| Crystal | Space group | System | Theory | Remark | Result |
|---|---|---|---|---|---|
| MnFeAl2 | P4/mmm, #123 | NM calculation | r2SCAN | - | density 5.81 g/cm³; cohesive energy 3.71 eV/atom; states at Fermi level 1.408 per eV per atom |
| TiFeRhSn | F-43m, #216 | - | r2SCAN | - | plasma frequency 2.81 eV; rms Fermi velocity 3.69 ×10⁵ m/s; resistivity times mean free path 23.5 ×10⁻¹⁶ Ω m² |
| CdV2O6 | C2/m | - | r2SCAN+U | - | shear modulus 29 GPa; Young's modulus 70 GPa |
| BaGeTeO6 | P312 | at 600 K | r2SCAN | - | cubic forces at classical thermal displacements percent of harmonic 18; four phonon percent of heat carrying phonons scattering 11; tunnelling percent of conductivity 8 |
| RbCrCl3 | C2/c, #15 | - | r2SCAN+U+rVV10 shifted to the HSE06 gap | - | refractive index at long wavelengths 1.71; electronic permittivity 2.93; refractive index at 589 nm 1.74; birefringence at long wavelengths 0.042; birefringence at 589 nm 0.045; Abbe number 39 |
| LaIrIn4 | Pmma, #51 | - | r2SCAN | - | field gradient Vzz (La) 7.59 ×10²¹ V/m²; field gradient's asymmetry (La) 0.93; quadrupole coupling size (La) 37.8 MHz; highest NQR line (La) 7.35 MHz |
| RbLi6NpO6 | R-3m, #166 | - | r2SCAN+U | - | mean Bader basin volume (Rb) 22.4 Å³; mean Bader basin volume (Li) 3.0 Å³; mean Bader basin volume (Np) 15.2 Å³; mean Bader basin volume (O) 16.6 Å³ |
| ScNi4Al | Cmmm | - | PBEsol | - | volume 13 Å³/atom |
| Y2Cu4P5 | I4/mmm, #139 | - | r2SCAN | - | plasma frequency 3.95 eV; rms Fermi velocity 6.26 ×10⁵ m/s; resistivity times mean free path 22.0 ×10⁻¹⁶ Ω m²; lowest plasma frequency 1.23 eV; highest plasma frequency 4.76 eV; resistivity times mean free path along best axis 15.4 ×10⁻¹⁶ Ω m² |
| MgPd14Au | Amm2, #38 | - | r2SCAN | - | electrons per atom (filled shells, Pd 4d) 9.3; band centre from the Fermi level (filled shells, Pd 4d) -2.49 eV; electrons per atom (filled shells, Au 5d) 9.7; band centre from the Fermi level (filled shells, Au 5d) -4.37 eV |
| CrAg7 | I4/mmm, #139 | - | r2SCAN | not the ground state | largest spin moment on one atom 4.075 μB |
| Fe2Pt3Al | Cmmm, #65 | (010) face, film thickness 17.5 Å | vdW-DF-C09 | - | work function 4.8 eV |